[DFT (r2SCAN)] tetragonal Ge2 Ho1 Ni2 (#139): holmium 5d density of states at the Fermi energy per eV per holmium atom = 0.66, nickel 3d density of states at the Fermi energy per eV per nickel atom = 0.76, germanium 4s density of states at the Fermi energy per eV per germanium atom = 0.038, germanium 4p density of states at the Fermi energy per eV per germanium atom = 0.31
[DFT (r2SCAN)] tetragonal Al6 Ca1 (#125): calcium 3d density of states at the Fermi energy per eV per calcium atom = 0.32, aluminum 3p density of states at the Fermi energy per eV per aluminum atom = 0.22
[DFT (r2SCAN)] Zr3TiCo8 (R3m): zirconium 4d density of states at the Fermi energy per eV per zirconium atom = 0.58, titanium 3d density of states at the Fermi energy per eV per titanium atom = 0.81, cobalt 3d density of states at the Fermi energy per eV per cobalt atom = 0.44
[DFT (r2SCAN)] rhombohedral Cs4 O1 Tl2 (#166): thallium 6s density of states at the Fermi energy per eV per thallium atom = 0.044, thallium 6p density of states at the Fermi energy per eV per thallium atom = 0.94, oxygen 2p density of states at the Fermi energy per eV per oxygen atom = 0.027
[DFT (r2SCAN)] orthorhombic Fe1 Ni1 Zr1 (#74): zirconium 4d density of states at the Fermi energy per eV per zirconium atom = 0.95, iron 3d density of states at the Fermi energy per eV per iron atom = 0.81, nickel 3d density of states at the Fermi energy per eV per nickel atom = 0.67
[DFT (r2SCAN)] orthorhombic Fe2 Ga1 Sc2 (#71): scandium 3d density of states at the Fermi energy per eV per scandium atom = 0.44, iron 3d density of states at the Fermi energy per eV per iron atom = 0.60, gallium 4s density of states at the Fermi energy per eV per gallium atom = 0.047, gallium 4p density of states at the Fermi energy per eV per gallium atom = 0.49
[DFT (r2SCAN)] orthorhombic Co1 Sn3 Y1 (#65): yttrium 4d density of states at the Fermi energy per eV per yttrium atom = 0.69, cobalt 3d density of states at the Fermi energy per eV per cobalt atom = 1.18, tin 5s density of states at the Fermi energy per eV per tin atom = 0.031, tin 5p density of states at the Fermi energy per eV per tin atom = 0.23
[DFT (r2SCAN)] hexagonal Cu1 In1 Y1 (#189): yttrium 4d density of states at the Fermi energy per eV per yttrium atom = 0.58, copper 3d density of states at the Fermi energy per eV per copper atom = 0.060, indium 5s density of states at the Fermi energy per eV per indium atom = 0.019, indium 5p density of states at the Fermi energy per eV per indium atom = 0.27